DFT results

Mg3Ga8Al3 [Immm] was studied in DFT-r2SCAN, where its CIE L* equals 91, its a* coordinate in CIELAB color space equals 0.00, its b* (CIELAB color) equals 0.00 and its chroma (C*ab) equals 0.00.
Within DFT-r2SCAN, V6CoAl [Pm-3] is found to have a 3d-projected local density of states at the Fermi level per eV per vanadium atom of 1.14, a 3d-projected local density of states at the Fermi level per eV per cobalt atom of 0.53 and a 3p-projected local density of states at the Fermi level per eV per aluminum atom of 0.14.
Within DFT-r2SCAN, Na2MnNpSe4 [P2/m] is found to have a Mn-site μ_spin magnitude (incl. SOC) of 4.45 Bohr magnetons and a Np-site μ_spin magnitude (incl. SOC) of 2.89 Bohr magnetons.
Zr2Ti3Ir [R-3m] was studied in HISS, where its cell volume per atom equals 18.2 Å3/atom.
BaMo3O10 [P21/c] was studied in DFT-r2SCAN, where its elastic stiffness constant C44 equals 41.8 GPa, its elastic stiffness constant C55 equals 25.3 GPa, its elastic stiffness constant C66 equals 31.4 GPa, its elastic stiffness constant C15 equals -0.8 GPa, its elastic stiffness constant C25 equals -16.3 GPa and its elastic stiffness constant C35 equals -18.6 GPa.
Within DFT-HSE06, Mg_Ga in AgCuInGaTe4 [I-4] is found to have a (0/-) level relative to the valence band maximum of 0.03 eV and a (0/-) level's depth below the conduction band minimum of 1.08 eV.
Within r2SCAN+rVV10, the S_Se–Se_S double antisite in ordered MoSe1.5S0.5 [P3m1] (charge: 0) is found to have a ΔE for site exchange of a nearby atom pair of -0.10 eV.
Mg3Rh3CuZn2 [P-62m] was studied in DFT-r2SCAN, where its resistivity–mean free path product along the worst axis equals 18.0 ×10⁻¹⁶ Ω m².